Simulation summary

With r²SCAN, we obtain for hexagonal LaNiPH₂ (P6₃/mmc) a unit-cell volume of 123.6 Å³ and a number of atoms in the cell of 10.
Calculations on orthorhombic TaMoAuPt (Pmmm) with SCAN+rVV10 yield a conventional cell volume of 62.41 Å³ and a number of atoms in the cell of 4.
Calculations on cubic V₆PtAl (Pm-3) with PET-MAD-S 1.6 (machine-learned potential) yield a cell volume of 109.7 Å³ and a number of formula units Z of 1.
With PBEsol, we obtain for orthorhombic PbGe₂Se₃ (Immm) a unit cell volume (Z = 2) of 286.3 Å³ and a volume per atom of 23.86 Å³.
With r²SCAN, we obtain for monoclinic K₂Cr₂O₇ (C2/c) a unit cell volume (Z = 4) of 709.7 Å³.
Calculations on cubic RhSb (P2₁3) with PET-OMat-S (machine-learned potential) yield a volume of the unit cell (8 atoms) of 148.1 Å³.
With PBEsol, we obtain for monoclinic K₂CdThS₄ (P2/m) a unit cell volume of 206.0 Å³ and a number of formula units Z of 1.
With LDA, we obtain for monoclinic PdF₅ (C2/c) a unit cell volume (24 atoms) of 255.5 Å³.